DFT results

RbGdTeS (R3m), 155Gd Mössbauer effect; r²SCAN+rVV10; isomer shift against a source in SmPd3 (Gd): 0.53 mm/s; quadrupole coupling (Gd): 1.83 mm/s; field gradient Vzz (Gd): 4.15 ×10²¹ V/m²; field gradient's asymmetry (Gd): 0.00
scheelite-type NaGdW2O8 (I-4), 155Gd Mössbauer effect; DFT-r2SCAN; isomer shift against a source in SmPd3 (Gd): 0.59 mm/s; quadrupole coupling (Gd): -3.45 mm/s; field gradient Vzz (Gd): -7.84 ×10²¹ V/m²; field gradient's asymmetry (Gd): 0.00